DFT results

| Formula | Space group | Functional | Result |
|---|---|---|---|
| AlCrTiO6 | P4_2nm | r²SCAN+U | Cr local moment 1.14 μ_B |
| Cs3Y2US6 | C2/m | r²SCAN+rVV10 | U local moment 2.59 μ_B |
| SrBiUO2 | I4mm | DFT (r2SCAN) | Bi local moment -0.06 μ_B; U local moment 1.55 μ_B; O local moment -0.05 μ_B |
| PuIClF | R3m | r²SCAN+rVV10 | Pu local moment 4.47 μ_B; I local moment -0.04 μ_B |
| Eu2NiMnO6 | P2_1/c | r²SCAN+U | Eu local moment 6.00 μ_B; Ni local moment 1.63 μ_B; Mn local moment 2.73 μ_B |
| Ba5Ga2As | I4/mcm | DFT (r2SCAN) | Ga local moment 0.06 μ_B |
| V2NiRh5 | I4/mmm | DFT (r2SCAN) | V local moment -0.18 μ_B; Ni local moment 0.52 μ_B |
| V5Co | Cmmm | DFT (r2SCAN) | Co local moment 1.19 μ_B |
| Mn3Ge | Pmmn | DFT (r2SCAN) | Ge local moment -0.06 μ_B |
| Rb3Ce2YS6 | C2/m | r²SCAN+rVV10 | Ce local moment 0.99 μ_B |
| CrMn2Ni | P4/mmm | DFT (r2SCAN) | Cr local moment -2.77 μ_B; Mn local moment 3.67 μ_B; Ni local moment 0.92 μ_B |
| CeIr5 | P6/mmm | DFT (r2SCAN) | Ce local moment 0.24 μ_B |
| Ag2CuCoF6 | P2_1/c | r²SCAN+U | Cu local moment -0.75 μ_B; Co local moment 2.60 μ_B |
| LaY3 | P-6m2 | DFT (r2SCAN) | La local moment 0.30 μ_B |
| EuNbO3 | Imma | DFT (r2SCAN) | Eu local moment 6.71 μ_B; Nb local moment -0.05 μ_B |
| Ra3YbNb2O9 | P-3m1 | DFT (r2SCAN) | Yb local moment 0.37 μ_B; Nb local moment -0.08 μ_B |
| Sc2ZrNi9 | R-3m | DFT (r2SCAN) | Sc local moment -0.06 μ_B; Zr local moment -0.08 μ_B |
| MnCo5Ge3 | P6_3/mcm | DFT (r2SCAN) | Mn local moment 3.39 μ_B; Ge local moment -0.03 μ_B |
| PaPuV2O8 | P1 | DFT (r2SCAN) | Pa local moment 0.11 μ_B; Pu local moment 3.77 μ_B |
| ZnNiSnO(PO4)2 | Pnma | r²SCAN+U | Ni local moment 1.73 μ_B |
| Cu2NiTi3(PO4)6 | P1 | r²SCAN+U | Ni local moment -1.72 μ_B |
| Na4Mn3CrSe8 | R-3m | DFT (r2SCAN) | Mn local moment 4.01 μ_B; Cr local moment 2.94 μ_B |
| Y10CoAl3 | P6_3/mmc | DFT (r2SCAN) | Co local moment -0.70 μ_B |
| UCo2 | Fd-3m | DFT (r2SCAN) | U local moment 1.37 μ_B; Co local moment -0.44 μ_B |
| K2EuBr4 | Pbam | r²SCAN+rVV10 | Eu local moment 6.89 μ_B |
| Zr3CoAl3Ge2 | P-62m | DFT (r2SCAN) | Zr local moment 0.08 μ_B; Co local moment 1.02 μ_B |
| Li3Mn2ZrSe6 | C2/m | DFT (r2SCAN) | Mn local moment 4.22 μ_B; Zr local moment 0.06 μ_B |
| Cs2TlPuBr6 | Pmmn | r²SCAN+U | Pu local moment 4.79 μ_B |
| Fe5P6TeO24 | P1 | r²SCAN+U | Te local moment 0.11 μ_B |
| ZrRh2Au | P4/mmm | DFT (r2SCAN) | Zr local moment -0.04 μ_B; Rh local moment 0.20 μ_B; Au local moment 0.05 μ_B |
| ScNi4Ag | F-43m | DFT (r2SCAN) | Sc local moment -0.09 μ_B; Ni local moment 0.39 μ_B |
| Na2TlCeBr6 | R3 | r²SCAN+U | Ce local moment 1.01 μ_B |